With DFT-PBE, we obtain for Ti3Cu2Si3 in Cmcm an energy above the convex hull of competing phases of 13 meV/atom, an energy of cohesion of 5.16 eV atom⁻¹ and a density of states at the Fermi level of 0.45 per eV per atom.
With r²SCAN+D4, we obtain for C5H3N2Cl5 in P1 an energy above the convex hull of competing phases of 176 meV/atom.